compound & space group & case & method & remark & result \\
\hline
UYC2 & R-3m & - & r²SCAN & - & Y 4d PDOS at E_F (states/eV/Y atom) 0.17; U 6d PDOS at E_F (states/eV/U atom) 0.066; U 5f PDOS at E_F (states/eV/U atom) 1.06; C 2p PDOS at E_F (states/eV/C atom) 0.059 \\
Nb2SrSe6 & C2/m & - & PBEsol & without LO-TO splitting & highest Γ-point phonon frequency 298 cm⁻¹ \\
Al3AgAs2Te2 & P-4m2 & - & HSE06 & - & computed bandgap 1.55 eV \\
LaTiF7 & P21/c & - & r²SCAN & - & Ti quadrupolar coupling constant C_Q (absolute value) 2.74 MHz; highest zero-field quadrupole resonance frequency of the Ti nuclei 0.571 MHz \\
Cu2PdTe6 & P-31m & biaxially strained by +1% in the (0001) plane & r²SCAN & - & cell length a 7.048 Å; unit cell dimension c 5.085 Å; D_calc 7.584 g/cm³; average nearest-neighbor distance 2.715 Å; shortest center-to-vertex distance in the Cu coordination polyhedron 2.720 Å; longest Cu bond length in the first coordination shell 2.720 Å \\
Ce2CsS6 & Immm & - & r²SCAN+rVV10 & - & atomic volume 28.6 Å³ per atom \\
Mo3ThK2O12 & C2/c & - & r²SCAN shifted to the HSE06 gap & - & long-wavelength limit of the optical refractive index n_∞ 1.97; clamped-ion dielectric permittivity ε(∞) 3.88; refractive index at 589 nm 2.02; long-wavelength birefringence 0.028; double refraction for 589 nm light 0.031; Abbe number 29 \\
GaIn12Mg6 & R-3 & - & r²SCAN & - & NN Mg–Ga separation 2.97 Å; NN Mg–In separation 3.02 Å; closest In–In contact distance 3.05 Å \\
In4PtSr & Cmcm & - & r²SCAN & - & G 30 GPa; Young's modulus of elasticity 78 GPa \\
In3Au4Sb3 & P3m1 & - & r²SCAN+D3(BJ) & doubtful: it includes the strain energy of another functional's geometry & heat of formation -0.12 eV/atom \\
Ti10Sb7 & P-31m & - & r²SCAN & - & L* value 73; a* value 1; b* coordinate in CIELAB colour space 6; CIELAB chroma 6 \\
AlHfPt2 & P63/mmc & - & r²SCAN & - & electric field gradient V_zz at Hf -18.2 ×10²¹ V/m²; EFG asymmetry parameter η at the Hf site 0.00; Hf quadrupolar coupling constant C_Q (absolute value) 1485 MHz; highest zero-field quadrupole resonance frequency of the Hf nuclei 318 MHz; electric field gradient V_zz at Al 4.15 ×10²¹ V/m²; EFG asymmetry parameter η at the Al site 0.00 \\
TiTaNiGe5 & P4/mmm & - & SevenNet-0 (machine-learned potential) & doubtful: the cell is unstable against strain in DFT & stiffness matrix element C11 137.9 GPa; stiffness matrix element C12 166.3 GPa; stiffness matrix element C13 94.89 GPa; stiffness matrix element C33 160.4 GPa; stiffness matrix element C44 -75.25 GPa \\
RhSbO4 & P21/c & at T = 600 K & r²SCAN & - & cubic anharmonicity of the forces at classical thermal amplitudes as a percentage of the harmonic term 18; percentage of the inverse lifetime of heat-carrying phonons due to four-phonon collisions 31; percentage of κ_lat carried by phonon coherences 6 \\
CuFr2BrCl6 & I4/mmm & - & r²SCAN+rVV10 & - & average Bader volume per Fr atom 42.7 Å^3; average Bader volume per Cu atom 10.4 Å^3; average Bader volume per Br atom 25.8 Å^3; average Bader volume per Cl atom 29.8 Å^3 \\
CuBaS3 & P21 & - & r²SCAN+rVV10 & - & reflectance at a wavelength of 450 nm 17 %; reflectance at a wavelength of 550 nm 17 %; reflectance at a wavelength of 633 nm 14 %; reflectance at a wavelength of 650 nm 13 % \\